{"compound": "monoclinic K2CaSnGeS4", "space_group": "Cm", "method": "DFT-PBEsol", "unit-cell volume (Z = 2) [Å³]": 460.1}
{"compound": "tetragonal CsPd4Zn2As2", "space_group": "P4/mmm", "method": "r²SCAN+rVV10", "unit-cell volume [Å³]": 176.9, "number of atoms in the cell": 9}
{"compound": "tetragonal CaPbF4", "space_group": "P4/mmm", "method": "rMS-RPBEl", "unit-cell volume [Å³]": 97.84, "number of atoms in the cell": 6}
{"compound": "MgPt5As", "space_group": "P4/mmm", "method": "DFT (r2SCAN)", "unit-cell volume [Å³]": 111.1, "number of atoms in the cell": 7, "volume per atom [Å³]": 15.87}
{"compound": "Yb3AuIn3Ge2", "space_group": "P-62m", "method": "DFT-PBEsol", "unit-cell volume [Å³]": 199.3, "number of formula units Z": 1}
{"compound": "Cs4PuCl6", "space_group": "Cmce", "method": "r²SCAN+U", "unit-cell volume (Z = 4) [Å³]": 1698}
{"compound": "cubic Sc3Si", "space_group": "Pm-3m", "method": "DFT (r2SCAN)", "unit-cell volume (4 atoms) [Å³]": 81.40}
{"compound": "monoclinic In3Al3Se2Te4", "space_group": "Cm", "method": "HSE06+D3", "unit-cell volume [Å³]": 777.6, "number of atoms in the cell": 24, "volume per atom [Å³]": 32.40}
{"compound": "tetragonal Ba2TiSnO6", "space_group": "P4/mmm", "method": "PW91", "unit-cell volume [Å³]": 139.5, "number of atoms in the cell": 10}
{"compound": "pyrite PdN2", "space_group": "Pa-3", "method": "DFT (r2SCAN)", "unit-cell volume (Z = 4) [Å³]": 127.5}
{"compound": "orthorhombic SrCaCu2O4", "space_group": "Amm2", "method": "rev-vdW-DF2", "unit-cell volume (16 atoms) [Å³]": 215.7, "volume per atom [Å³]": 13.48}
{"compound": "Ni6ZnCd", "space_group": "P-6m2", "method": "DFT-PBEsol", "unit-cell volume [Å³]": 93.71, "number of formula units Z": 1}
{"compound": "wolframite InNbO4", "method": "DFT (r2SCAN)", "unit-cell volume [Å³]": 145.1, "number of atoms in the cell": 12}
{"compound": "orthorhombic HfNbSi", "space_group": "Ima2", "method": "DFT-PBEsol", "unit-cell volume (12 atoms) [Å³]": 203.7}
{"compound": "orthorhombic SiOS", "space_group": "P2_12_12_1", "method": "r²SCAN+D4", "unit-cell volume (12 atoms) [Å³]": 209.2}
{"compound": "IrI2F2", "space_group": "Cmmm", "method": "r²SCAN+rVV10", "unit-cell volume [Å³]": 200.1, "number of formula units Z": 2}
{"compound": "CsInSb2As2", "space_group": "C2", "method": "DFT (r2SCAN)", "unit-cell volume (12 atoms) [Å³]": 445.6}
{"compound": "cubic CuSb", "space_group": "Fm-3m", "method": "DFT-PBEsol", "unit-cell volume (8 atoms) [Å³]": 151.9}
{"compound": "orthorhombic Hf5Co2Te2", "space_group": "Cmcm", "method": "r²SCAN+rVV10", "unit-cell volume [Å³]": 717.1, "number of atoms in the cell": 36}
{"compound": "rhombohedral CdSe", "space_group": "R3m", "method": "DFT-PBEsol", "unit-cell volume (hexagonal axes, 18 atoms) [Å³]": 508.4}
{"compound": "Na2O", "space_group": "Pn-3m", "method": "PBE+D3", "unit-cell volume (Z = 2) [Å³]": 126.4}
{"compound": "trigonal PtAu", "space_group": "P-3m1", "method": "DFT (r2SCAN)", "unit-cell volume (4 atoms) [Å³]": 65.60}
{"compound": "monoclinic Na4PdPtAs4", "space_group": "C2/m", "method": "DFT-PBE", "unit-cell volume [Å³]": 466.5, "number of formula units Z": 2}
{"compound": "orthorhombic NaAlF4", "space_group": "Cmcm", "method": "DFT (r2SCAN)", "unit-cell volume (Z = 4) [Å³]": 283.7, "volume per atom [Å³]": 11.82}
{"compound": "monoclinic TiTaGeSi3", "space_group": "C2", "method": "DFT-PBEsol", "unit-cell volume (Z = 2) [Å³]": 173.9}
{"compound": "tetragonal B2AsSb", "space_group": "P-4m2", "method": "DFT (r2SCAN)", "unit-cell volume [Å³]": 63.52, "number of formula units Z": 1}
{"compound": "η-Ti3N2", "method": "DFT (LDA)", "unit-cell volume (hexagonal axes) [Å³]": 160.7, "number of atoms in the cell": 15, "volume per atom [Å³]": 10.71}
{"compound": "orthorhombic BaCaZn2Ge2", "space_group": "Imm2", "method": "DFT (r2SCAN)", "unit-cell volume [Å³]": 597.6, "number of formula units Z": 4}
{"compound": "cubic antiperovskite Ba3NSb", "space_group": "Pm-3m", "method": "MACE-MPA-0+D3(BJ) (machine-learned potential)", "unit-cell volume (Z = 1) [Å³]": 162.3}
{"compound": "monoclinic Nb2TiRuO8", "space_group": "P2/m", "method": "SevenNet-l3i5 (machine-learned potential)", "unit-cell volume (Z = 1) [Å³]": 139.0}
{"compound": "tetragonal Ti3Si", "space_group": "I-4", "method": "DFT (r2SCAN)", "unit-cell volume [Å³]": 520.6, "number of formula units Z": 8, "volume per atom [Å³]": 16.27}
{"compound": "rhombohedral InScZnO4", "space_group": "R3m", "method": "DFT (r2SCAN)", "unit-cell volume (hexagonal axes) [Å³]": 266.6, "number of atoms in the cell": 21}